First-principles data

crystal & space group & functional & result \\
\hline
B1 KF(100)/α-SrBr₂(001), coincidence cell 2 & - & r²SCAN+rVV10 with HSE06 band edges & ΔEv (KF relative to SrBr₂) -2.12 eV; ΔEc (KF relative to SrBr₂) 0.770 eV \\
FeNa₂TeO₆ & No. 146 & DFT-HSE06 & maximum magnitude of the atomic-sphere moment μ(Fe) 3.38 μB; maximum magnitude of the atomic-sphere moment μ(O) 0.12 μB \\